DFT results

formula & space group & theory & optical reflectivity R at 450 nm [%] & optical reflectivity R at 550 nm [%] & optical reflectivity R at 633 nm [%] & optical reflectivity R at 650 nm [%] \\
\hline
Sc3NiPd2Ga3 & P-62m & r²SCAN & 50 & 57 & 57 & 56 \\
monoclinic La6AsS5 & C2/m & r2SCAN+rVV10 & 22 & 10 & 32 & 40 \\